DFT results

Task: estimate the PET-OMAD-S (machine-learned potential) result for La5In3 in P63/mcm, #193 (remark: doubtful: it relaxed to a cell whose proportions differ from the given one's by over 8%).
Answer: cell volume 507.2 Å³ and number of atoms in the cell 16